Computed values

- cubic Y2S3 [Ia-3, No. 206]: r2SCAN+rVV10 computed minimum direct band gap 2.54 eV [expt.: Y2S3 (monoclinic, P21/m): band gap = 2.58 eV]